| Formula | Space group | Functional | Result |
|---|---|---|---|
| orthorhombic Se3 Sn2 Zn1 | #71 | SOGGA | unit cell volume 279.3 Å³; number of formula units Z 2 |
| trigonal Mg5 O6 Zn1 | #164 | SevenNet-0 (machine-learned potential) | unit cell volume 116.8 Å³; number of atoms in the cell 12 |
| orthorhombic Ga1 O4 Sc1 Zn1 | #74 | SevenNet-0 (machine-learned potential) | unit cell volume (28 atoms) 323.7 Å³ |
| trigonal Ge1 Si7 Sn4 | #156 | PET-OMat-S (machine-learned potential) | unit cell volume (12 atoms) 303.9 Å³; volume per atom 25.32 Å³ |
| monoclinic Co1 Ni1 Pt2 | #12 | SevenNet-l3i5 (machine-learned potential) | cell volume V (8 atoms) 108.6 Å³ |
| stannite-type Cu2HgSnTe4 | - | r²SCAN+rVV10 | cell volume 476.8 Å³; number of formula units Z 2 |
| monoclinic Ca1 P1 Zn1 | #12 | r²SCAN0 | cell volume (Z = 4) 254.5 Å³ |
| tetragonal Be1 C1 N2 | #119 | HSE | unit cell volume 75.67 Å³; number of formula units Z 2 |
| monoclinic Bi2 Cl8 S2 Zn3 | #12 | MACE-MPA-0+D3(BJ) (machine-learned potential) | unit cell volume (Z = 2) 711.1 Å³ |
| hexagonal Er1 Pd1 Sn1 | #189 | GGA-PBE | volume of the unit cell 194.8 Å³; number of formula units Z 3 |
| tetragonal Ge1 Te4 Tm2 | #91 | r²SCAN+rVV10 | volume of the conventional unit cell 879.8 Å³; number of atoms in the cell 28 |
| Cu2HgSnSe2S2 | C2 | r²SCAN | volume of the conventional unit cell (16 atoms) 367.2 Å³ |
| cubic barium tin oxide | #221 | GGA-PBEsol | unit cell volume (5 atoms) 70.18 Å³ |
| TiWMn2 | Fm-3m | r²SCAN | volume of the unit cell 208.3 Å³; number of atoms in the cell 16 |
| monoclinic aluminium arsenate | #4 | GGA-PBEsol | cell volume 200.5 Å³; number of atoms in the cell 12 |
| monoclinic Hg1 S3 Sr2 | #5 | r²SCAN | conventional cell volume 655.0 Å³; number of atoms in the cell 24 |
| tetragonal ordered AlSb0.25As0.5P0.25 | #111 | LDA | unit-cell volume (8 atoms) 185.0 Å³; volume per atom 23.12 Å³ |
| Pt2S3Te | P1 | r²SCAN+D3(BJ) | unit-cell volume (6 atoms) 120.2 Å³ |
| half-Heusler TiCoSb | F-43m | r²SCAN | conventional cell volume 200.5 Å³; number of formula units Z 4 |
| tetragonal Ag2 I4 Mg1 | #121 | r²SCAN | unit cell volume 533.7 Å³; number of formula units Z 2 |
| cubic Ag1 Zn2 Zr1 | #225 | optB88-vdW | cell volume 266.7 Å³; number of formula units Z 4 |
| cubic B1 S8 V4 | #216 | r²SCAN | cell volume V 833.0 Å³; number of atoms in the cell 52; volume per atom 16.02 Å³ |
| monoclinic Cl4 Co1 K1 | #15 | r²SCAN | unit-cell volume (24 atoms) 623.5 Å³ |
| cubic uranium dodecaboride | #225 | PET-OMat-S (machine-learned potential) | unit cell volume 412.8 Å³; number of formula units Z 4 |